r2SCAN gives FeNbN [P4/nmm] a total magnetic moment per atom of 0.72 μB/atom. r2SCAN predicts that YMg2GeN [P4/mmm] has a color coordinate L* of 71, a CIE a* of -1, a b* of -4 and a chroma C* of 4. r2SCAN with HSE06 band edges predicts that a Ca antisite on the Ga site (CaGa) in CaGa2S4 [Fddd] (site multiplicity 32, Wyckoff letter h, frac. coords 0.09 0.3 0.25) (remark: further charges may be stable) has a spectral width of the emission at T = 300 K (e⁻ capture, initial q = 0) of 0.49 eV. r2SCAN+rVV10 gives IrZn2 [I4/mmm] a plasma frequency ωp along a of 5.53 eV, a b-axis plasma frequency of 5.53 eV, a plasma frequency ωp along c of 6.36 eV and a largest principal plasma frequency of 6.36 eV. r2SCAN predicts that half-Heusler ScPtSb (remark: signs depend on the cell's orientation) has a piezo constant e14 of 0.10 C m⁻². PBEsol gives AgCu2PTe4 [P1] an electronic density of states near the Fermi level (within about 0.4 eV) of 0.440 states/eV per atom and an E − E(I-42m ordering) of 45.37 meV/atom. r2SCAN+U gives Ba2Ni3O8 [C2/m] a Vzz(Ba) of -31.6 ×10²¹ V/m², an EFG asymmetry (Ba) of 0.25, an absolute value of the nuclear quadrupole coupling constant of barium of 180 MHz and a highest-frequency Ba NQR line of 91.0 MHz. r2SCAN gives La8CoIrPt2 [P2/m] a Fermi-level DOS including spin-orbit effects of 0.70 per eV per atom and a cohesive energy with SOC of 4.91 eV atom⁻¹.